{"compound": "La2CoCu", "space_group": "P4/mmm, No. 123", "method": "r2SCAN + spin-orbit coupling", "orbital contribution to the La magnetic moment with spins oriented along the c axis [μ_B]": -0.007, "orbital contribution to the Co magnetic moment with spins oriented along the c axis [μ_B]": 0.061, "orbital moment of Co for a-axis magnetisation [μ_B]": 0.061}
{"compound": "RbBiCuCl6", "space_group": "C2, No. 5", "method": "r2SCAN + spin-orbit coupling", "m_orb(Cu) for M ∥ b [μ_B]": 0.026, "orbital moment μL of Cu with magnetisation parallel to [304] [μ_B]": 0.027}
{"compound": "MnH2Br6", "space_group": "C2/c, No. 15", "method": "r2SCAN + spin-orbit coupling", "orbital contribution to the Mn magnetic moment with spins oriented along [0.19 0 1] [μ_B]": 0.063, "m_orb(Mn) for M ∥ b [μ_B]": 0.046}
{"compound": "MnNi2Rh", "space_group": "P4/mmm", "method": "r2SCAN + spin-orbit coupling", "orbital contribution to the Ni magnetic moment with spins oriented along the c axis [μ_B]": 0.037}
{"compound": "ScTiCoRh", "space_group": "P4mm, No. 99", "method": "r2SCAN + spin-orbit coupling", "orbital contribution to the Sc magnetic moment with spins oriented along the c axis [μ_B]": -0.004, "orbital contribution to the Ti magnetic moment with spins oriented along the c axis [μ_B]": -0.004, "orbital contribution to the Co magnetic moment with spins oriented along the c axis [μ_B]": 0.041, "orbital contribution to the Rh magnetic moment with spins oriented along the c axis [μ_B]": 0.002}
{"compound": "Mn2TiGe", "space_group": "Fm-3m, No. 225", "method": "r2SCAN + spin-orbit coupling", "orbital moment of Mn for a-axis magnetisation [μ_B]": 0.009, "orbital moment of Ti for a-axis magnetisation [μ_B]": -0.013}
{"compound": "Sc4Co3Pd", "space_group": "P4/mmm, No. 123", "method": "r2SCAN + spin-orbit coupling", "orbital contribution to the Pd magnetic moment with spins oriented along the c axis [μ_B]": 0.013, "orbital moment of Pd for a-axis magnetisation [μ_B]": 0.014}
{"compound": "TiCoNiCu", "space_group": "F-43m, No. 216", "method": "r2SCAN + spin-orbit coupling", "orbital contribution to the Co magnetic moment with spins oriented along the c axis [μ_B]": 0.043, "orbital contribution to the Ni magnetic moment with spins oriented along the c axis [μ_B]": 0.025, "orbital moment of Co for a-axis magnetisation [μ_B]": 0.042}
{"compound": "ScCrI6", "space_group": "P-31m", "method": "r2SCAN + spin-orbit coupling", "orbital contribution to the Cr magnetic moment with spins oriented along the c axis [μ_B]": 0.067}
{"compound": "quaternary Heusler MnFeCoGe", "method": "r2SCAN + spin-orbit coupling", "orbital moment of Mn for a-axis magnetisation [μ_B]": 0.014, "orbital moment of Fe for a-axis magnetisation [μ_B]": -0.026, "orbital moment of Co for a-axis magnetisation [μ_B]": 0.020}
{"compound": "Nb3Fe8Cu", "space_group": "R3m, No. 160", "method": "r2SCAN + spin-orbit coupling", "orbital contribution to the Cu magnetic moment with spins oriented along the c axis [μ_B]": -0.003, "orbital moment of Cu for a-axis magnetisation [μ_B]": 0.001}
{"compound": "YZr3Fe8", "space_group": "R3m, No. 160", "method": "r2SCAN + spin-orbit coupling", "orbital contribution to the Y magnetic moment with spins oriented along the c axis [μ_B]": -0.004, "orbital moment of Y for a-axis magnetisation [μ_B]": -0.004}